Computed values

Crystal	Symmetry	System	Theory	Remark	Magnetization M [μB per atom]
IrGdSr2O6	C2/m	-	r²SCAN	-	0.50
Pt3CoV2	Cmmm	-	r²SCAN	-	0.00
Ni4PdPt3	P4mm	(110) surface plane, 7.6 Å film	r²SCAN	-	0.63
Au5Mn	P-62m	at 3 GPa	MS2	-	0.74
Ta26NdC27	Fm-3m	-	r²SCAN	4f moments left out	0.00
Ge3Si	P3m1	-	HSE06	-	0.00
Cs4IrS4	C2/m	-	HLE17	not the ground state	0.33
NiCo10Fe	Pmm2	at 10 GPa	PBEsol	-	1.54
CrTiWC3	P3m1	-	optB86b-vdW	-	0.08
Cr5NaC9Se8	C2/m	-	LDA	-	0.00
K2SnP2S6	P-3	-	r2SCAN+rVV10	-	0.00
Ti3Be4Si4	Immm	-	r²SCAN	the magnetic order is undecided	0.08
Ga2EuSe4	Cccm	-	r2SCAN+rVV10	-	0.00
MoTa2C2	Immm	-	r²SCAN	-	0.00
LuEu2S3	P-3m1	-	r²SCAN	-	0.00
MnRaSbF	P4/nmm	-	r2SCAN+rVV10	-	0.00
IrFe4	I4/m	+3% uniaxial strain along [110]	PBEsol+SOC	-	2.18
CrOF	Pmmn	-	r2SCAN+U+rVV10	-	0.00
Cr2V2C3	C2/m	-	r²SCAN	-	0.00
Ni5PtCo4	C2/m	-	BEEF-vdW	-	1.04
Fe3As	Pm-3m	-	r²SCAN	-	2.16
La12Co6Si	Im-3	-	r²SCAN	-	0.04
InFeY4	C2/c	-	r²SCAN	-	0.00
WLaSbO6	Pca2_1	-	r²SCAN	-	0.00
Al7Ag2Gd3	R-3m	-	r²SCAN	-	1.85
Ti2O3	Cm	-	r2SCAN+U	-	0.00
pre-perovskite TiPbO3	-	-	r²SCAN	-	0.00
Ti12Si17As7	Amm2	-	r²SCAN	-	0.00
Cu2Bi5O12	C2/m	-	r2SCAN+U	-	0.26
C6H12K2MnN8O16	P-1	-	r2SCAN+U+rVV10	-	0.11
CePu2Br8	Cm	-	r2SCAN+U	-	0.00
ErMnAl	Imma	-	r²SCAN	4f moments left out	0.00